Computed values

When orthorhombic Sr2Cu3AgTe4 (strontium copper silver telluride) (space group C222) is calculated with r2SCAN (remark: doubtful: the cell and its end members may not have kept one structure), the energy of mixing from SrAg2Te2 and SrCu2Te2 in the I4/mmm structure is 19.76 meV/atom.